[HSE12s] Sr4AgAu3P2Sb2 (space group Imm2): conventional cell volume (Z = 2) = 622.2 Å³, volume per atom = 25.92 Å³
[MACE-MPA-0 (machine-learned potential)] KRuO4 (space group I41/a): cell volume (Z = 4) = 460.2 Å³, volume per atom = 19.18 Å³
[r2SCAN] AuGeS (space group Pca2_1): unit cell volume (Z = 4) = 236.5 Å³
[r2SCAN] Dy3Y2Se7 (space group C2/m): unit cell volume = 620.6 Å³, number of formula units Z = 2